| Crystal | Symmetry | Method | Result |
|---|---|---|---|
| Nb2MoAu2 | I4/mmm | r2SCAN | volume of the conventional unit cell 171.4 Å³; number of formula units Z 2 |
| Nd2O3 | P-3m1 | PET-OMat-S (machine-learned potential) | volume of the conventional unit cell 78.36 Å³; number of formula units Z 1 |
| Si | Ia-3 | LDA | volume of the conventional unit cell (16 atoms) 282.5 Å³ |
| As2Se3 | C2/m | r²SCAN+D3(BJ) | volume of the conventional unit cell 481.2 Å³; number of atoms in the cell 20; volume per atom 24.06 Å³ |
| Ti6CTe | R-3m | r2SCAN | volume of the conventional unit cell (hexagonal axes) 392.9 Å³; number of atoms in the cell 24 |
| PdNiIn2 | P2_1/m | LDA | volume of the conventional unit cell (Z = 2) 129.6 Å³ |
| Ca2Hf5O12 | P1 | HSE06 | volume of the conventional unit cell (Z = 1) 236.2 Å³ |
| Ru2CuAl | P4/mmm | MACE-MPA-0 (machine-learned potential) | volume of the conventional unit cell (4 atoms) 52.94 Å³ |
| Ba3In2Ge4 | P31m | r2SCAN | volume of the conventional unit cell 274.2 Å³; number of atoms in the cell 9 |
| gray antimony (Sb) | - | LDA | volume of the conventional unit cell (hexagonal axes) 178.7 Å³; number of atoms in the cell 6; volume per atom 29.79 Å³ |
| KAgHfTe3 | P2_1/m | r²SCAN+rVV10 | volume of the conventional unit cell (Z = 2) 363.5 Å³ |
| VRuIrGa | F-43m | r2SCAN | volume of the conventional unit cell (16 atoms) 217.4 Å³; volume per atom 13.59 Å³ |
| Mg4Zn3O7 | R3m | MACE-MPA-0 (machine-learned potential) | volume of the conventional unit cell (hexagonal axes, Z = 3) 414.9 Å³ |
| Bi2TeO6 | Cmce | r2SCAN | volume of the conventional unit cell 483.5 Å³; number of atoms in the cell 36 |
| AlAs | - | revPBE+D3 | volume of the conventional unit cell 179.0 Å³; number of atoms in the cell 8; volume per atom 22.37 Å³ |
| CaV4O10 | Pmm2 | r²SCAN+U | volume of the conventional unit cell 194.6 Å³; number of formula units Z 1 |
| K2Ba13S14 | I4/m | r2SCAN | volume of the conventional unit cell 1996 Å³; number of atoms in the cell 58 |
| GeSeBr2 | Pnna | r²SCAN+rVV10 | volume of the conventional unit cell (Z = 4) 502.1 Å³ |
| delafossite KCeS2 | - | r2SCAN | volume of the conventional unit cell (hexagonal axes, 12 atoms) 341.6 Å³ |
| pyrite-type GeO2 | - | PET-OMat-S (machine-learned potential) | volume of the conventional unit cell 108.4 Å³; number of formula units Z 4; volume per atom 9.031 Å³ |
| ZrPdAuIn | F-43m | PET-OMat-S (machine-learned potential) | volume of the conventional unit cell (16 atoms) 303.2 Å³ |
| CuAu2Sn4 | C2/m | r2SCAN | volume of the conventional unit cell 317.7 Å³; number of atoms in the cell 14 |
| Al2SnTe | I-42d | HSEsol | volume of the conventional unit cell 473.6 Å³; number of formula units Z 4; volume per atom 29.60 Å³ |
| CsInSnF6 | P312 | r2SCAN | volume of the conventional unit cell 206.3 Å³; number of atoms in the cell 9 |